First-principles data

GGA-PBEsol gives A15 Nb₃Ga (No. 223) a ΔE_f of -0.22 eV/atom. GGA-PBE gives TiTaAl₂ (No. 47) a ΔE_f of -0.33 eV/atom. TASK gives ScNiAs (F-43m) a calculated E_g^dir − E_g (TASK) of 0.73 eV. vdW-DF-cx gives fcc Ir (No. 225) a DOS within ~0.4 eV of E_F of 0.941 states/eV per atom.